- Li2MgNi2CuAs3 (Amm2): DFT (r2SCAN) conventional cell volume 259.0 Å³, number of formula units Z 2
- ZrSc2Sn (P4/mmm): rMS-RPBEl unit cell volume (Z = 1) 90.81 Å³, volume per atom 22.70 Å³
- SiGeO4 (I-4m2): PET-OMat-S (machine-learned potential) conventional cell volume (12 atoms) 117.8 Å³, volume per atom 9.816 Å³
- CdZnO2 (Pmc2_1): DFT (r2SCAN) unit cell volume 110.9 Å³, number of atoms in the cell 8